Computed values

Calculations on orthorhombic Pd1 Sr2 (001) (Pnma, orthorhombic) (Sr-terminated, with Pd, Sr and Sr beneath) with r2SCAN yield a directionally averaged tensile surface stress of 0.5 N/m.

Calculations on orthorhombic Ba4 O10 Pt1 Ti2 (001) (Cmce, orthorhombic) (terminated by half a layer of O, with TiO2 beneath) with r2SCAN yield a directionally averaged tensile surface stress of 0.4 N/m.

Calculations on the (001) surface of CaAu2 (Imma) (ending in 2 Au over Ca) with r2SCAN yield a directionally averaged tensile surface stress of 1.1 N/m.

With r2SCAN, we obtain for hexagonal Tl (10-10) (P6_3/mmc, hexagonal) (Tl-terminated, with Tl beneath) a directionally averaged tensile surface stress of 0.3 N/m.

With r2SCAN+rVV10, we obtain for orthorhombic As2 Rb2 Si1 (110) (Ibam, orthorhombic) (Rb-terminated, with As beneath) (remark: The ionisation energy lies outside the usual range, so it may be wrong) a directionally averaged tensile surface stress of 0.2 N/m.

With r2SCAN, we obtain for half-Heusler ScAuSn (100) (terminated by half a layer of Au, with ScSn beneath) a directionally averaged tensile surface stress of 0.4 N/m.

With r2SCAN, we obtain for the (10-10) surface of GdAgGe (P-62m) (ending in half a plane of GdAgGe over Ag) a directionally averaged tensile surface stress of 0.4 N/m.

With r2SCAN, we obtain for the (112) surface of W2NiB2 (Immm) (ending in B over W) a directionally averaged tensile surface stress of 4.9 N/m.

Calculations on triclinic Ag1 F6 Pd1 (01-1) (P-1, triclinic) (F-terminated, with F and F beneath) with r2SCAN yield a directionally averaged tensile surface stress of 1.3 N/m.

With r2SCAN, we obtain for the (010) surface of Ca3Zn4In2 (C2/m) (ending in Ca3Zn4In2 over Ca3Zn4In2) a directionally averaged tensile surface stress of 0.9 N/m.

With r2SCAN, we obtain for monoclinic Al1 La2 S6 Sc1 (001) (P2_1/c, monoclinic) (terminated by half a layer of La2S2, with 2 S, ScAl, 2 S and La2S2 beneath) a directionally averaged tensile surface stress of 0.5 N/m.

Calculations on the (11-20) surface of Tl3AsO4 (P63) (ending in Tl over TlO) with r2SCAN yield a directionally averaged tensile surface stress of 0.1 N/m.

Calculations on rhombohedral Rb1 S2 Tb1 (10-14) (R-3m, rhombohedral) (S-terminated, with RbTb beneath) with r2SCAN+rVV10 (remark: 4f levels left out) yield a directionally averaged tensile surface stress of 0.6 N/m.

With r2SCAN, we obtain for triclinic Cu1 Lu3 O6 (1-10) (P-1, triclinic) (O-terminated, with O and O beneath) a directionally averaged tensile surface stress of 1.6 N/m.

Calculations on the (001) surface of MoAs2 (C2/m) (ending in As over Mo) with r2SCAN yield a directionally averaged tensile surface stress of 2.6 N/m.

Calculations on orthorhombic Au1 In4 S3 (100) (Pmmn, orthorhombic) (Au1 In4 S3-terminated, with Au1 In4 S3 beneath) with r2SCAN+rVV10 yield a directionally averaged tensile surface stress of 0.5 N/m.

Calculations on orthorhombic Nb1 Si6 Ti2 (010) (C222, orthorhombic) (terminated by half a layer of Nb, with 2 Si beneath) with r2SCAN yield a directionally averaged tensile surface stress of 0.9 N/m.

With r2SCAN, we obtain for orthorhombic As1 Co2 N1 Y1 (001) (Cmcm, orthorhombic) (terminated by half a layer of YAs, with Co beneath) a directionally averaged tensile surface stress of 1.3 N/m.

With r2SCAN, we obtain for orthorhombic B4 Mn1 (001) (Immm, orthorhombic) (terminated by 2 B, with Mn beneath) a directionally averaged tensile surface stress of 6.3 N/m.

Calculations on hexagonal Co3 Ga1 Ge2 (10-11) (P6/mmm, hexagonal) (terminated by half a layer of CoGa, with Ge beneath) with r2SCAN yield a directionally averaged tensile surface stress of 1.0 N/m.

With r2SCAN+rVV10, we obtain for monoclinic O5 Se1 U1 (001) (P2_1/m, monoclinic) (Se-terminated, with 2 O beneath) a directionally averaged tensile surface stress of -0.5 N/m.

Calculations on monoclinic Fe1 Si2 Ti2 (010) (C2/m, monoclinic) (Fe1 Si2 Ti2-terminated, with Fe1 Si2 Ti2 beneath) with r2SCAN yield a directionally averaged tensile surface stress of 0.7 N/m.

With r2SCAN, we obtain for C49 ZrSi2 (001) (ZrSi2-terminated, with ZrSi2 beneath) a directionally averaged tensile surface stress of 1.8 N/m.

With r2SCAN+rVV10, we obtain for triclinic C4H14MnN8O6 (121) (P-1, triclinic) (H-terminated, with H, O, H and CHNO2 beneath) a directionally averaged tensile surface stress of 0.7 N/m.